Simulation summary

ordered Mg0.5Cd0.5S (P-4m2, No. 115) was studied in r2SCAN, where its linear pressure coefficient of E_g equals 57.3 meV/GPa, its calculated V(dE_g/dV) equals -3.44 eV, its calculated V(∂E_g^dir/∂V) equals -3.44 eV and its bulk modulus −V(∂P/∂V) equals 60.0 GPa.